Calculated properties

compound; symmetry; system; method; lowest zone-center optical phonon frequency (negative if imaginary) [cm⁻¹]; ρab (phonon-limited, 300 K) [μΩ-cm]; c-axis resistivity due to electron-phonon scattering at room temperature [μΩ-cm]; electron-phonon interaction constant lambda; electronic mean free path at room temperature [nm]
CuPd2; I4/mmm; at the lattice parameters of Au2Cu; DFT-r2SCAN; 94.05; 9.858; 11.18; 0.287; 13.28